Simulation summary

- Na2GeTeO6 (P-31c, trigonal): HSE unit-cell volume (Z = 2) 240.4 Å³, volume per atom 12.02 Å³
- Hf4W2SiGeO16 (P-4m2, tetragonal): PET-OMat-S (machine-learned potential) unit-cell volume 296.7 Å³, number of atoms in the cell 24